Calculated properties

We ran r2SCAN on TaMnPd14 in #123 and found that its d_NN(Ta–Pd) is 2.72 angstrom, its distance between nearest palladium atoms is 2.73 angstrom and its d_NN(Mn–Pd) is 2.74 angstrom.
We ran r2SCAN on ScNi3C in Pm-3m and found that its electric field gradient V_zz at Sc is 0.00 ×10²¹ V/m², its electric field gradient V_zz at Ni is -1.78 ×10²¹ V/m², its EFG asymmetry (Ni) is 0.00, its Ni quadrupolar coupling magnitude is 6.98 MHz, its maximum nickel nuclear quadrupole resonance (NQR) frequency is 3.49 MHz and its electric field gradient V_zz at C is 0.00 ×10²¹ V/m².
When the (131) surface plane of NbNiSi in #63 is calculated with r2SCAN, the surface energy γ is 2.58 J m⁻².
When the (001) surface of Mg2C3 in C2/m (ending in Mg over C, from the bulk band edges) is calculated with HSE06, the surface ionization energy is 3.26 eV.
We ran r2SCAN on the (100) surface plane of Ca7CuPt2O12 in #5 (terminated by a half layer of O, with a half layer of O and Ca3Cu beneath, from the bulk band edges) and found that its surface ionization energy is 4.81 eV.
We ran r2SCAN on Y2Ni4IrGa3 in #115 and found that its E_f is -0.54 eV per atom.
We ran r2SCAN on Zr6Ni16Ge7 in Fm-3m and found that its ⟨q_Bader⟩(Zr) is 1.51 e, its ⟨q_Bader⟩(Ni) is -0.46 e and its ⟨q_Bader⟩(Ge) is -0.25 e.
We ran HSE06 on In3AlSb4 in #215 and found that its valence-band N_v*K* at the HSE06 level is 1.9, its smallest eigenvalue of the HSE06 hole effective mass tensor is 0.36 m₀, its m_h* in the heaviest direction (HSE06) is 0.36 m₀, its HSE06 minimum direct VB1–VB2 splitting near the VBM is 0.00 eV, its assured HSE06 complexity factor for holes is 1.9 and its assured valence-band density of states effective mass at the HSE06 level is 0.55 m₀.